Calculated properties

Task: estimate the RPBE result for the (11-20) face of Co3Fe2Ge [P-3m1] (slab: large).
Answer: O adsorption energy (RPBE) -0.40 eV